DFT results

Crystal; Functional; Remark; Result
PdCoO2(0001) (R-3m)/TbHg(110) (Pm-3m), coincidence cell 3; r2SCAN+rVV10; -; "interfacial work of separation 4.71 J m⁻²; minimum interfacial distance 2.12 Å; Φ(PdCoO2) − Φ(TbHg) 4.12 eV"
LiPb(10-11) (R-3m)/Y3TaO7(010) (C2221); r2SCAN+rVV10; this method failed a lab check: work of separation; interfacial work of separation 0.895 J m⁻²
La(111)/anti-rutile-structured Ti2N(110); r2SCAN+rVV10; -; "interfacial work of separation 2.53 J m⁻²; work of adhesion Wad (at most 2γ_metal) 1.70 J m⁻²; contact angle 0 °; interfacial spacing d 2.03 Å"
Fm-3m YB12(110) on Fm-3m PbSe(110); r2SCAN+rVV10; this method failed a lab check: work of separation; interfacial work of separation 1.54 J m⁻²
Pnma NiSi(001) on 4H SiC(11-20); r2SCAN+rVV10; this method failed a lab check: work of separation; interfacial work of separation 3.15 J m⁻²
NbBO4(110) (I41/amd)/SrSb2O6(11-20) (P-31m); r2SCAN+rVV10; -; "interfacial work of separation 1.65 J m⁻²; minimum interfacial distance 1.88 Å; interface dipole Δ 1.10 eV"
NiSb2(010) (Pnnm)/La2BiO2(101) (I4/mmm); r2SCAN+rVV10; -; "interfacial work of separation 0.949 J m⁻²; minimum interfacial distance 2.11 Å; Φ(NiSb2) − Φ(La2BiO2) 2.77 eV"
ZnTiO3(0001) (R-3)/TlI(010) (Cmcm); r2SCAN+rVV10; -; "interfacial work of separation 0.58 J m⁻²; minimum interfacial distance 2.67 Å; interface dipole Δ 0.48 eV"
P63mc AlN(10-10) on Fm-3m SrSe(100); r2SCAN+rVV10; -; "interfacial work of separation 0.733 J m⁻²; minimum interfacial distance 2.57 Å; interface dipole Δ 0.848 eV"
BaHfN2(001) (P4/nmm)/BaH2(001) (Pnma); r2SCAN+rVV10; -; "interfacial work of separation 0.74 J m⁻²; minimum interfacial distance 2.59 Å; interface dipole Δ -0.51 eV"
La(0001) (P63/mmc)/CsPbF3(100) (Pm-3m), coincidence cell 2; r2SCAN+rVV10; this method failed a lab check: work of separation; interfacial work of separation 1.31 J m⁻²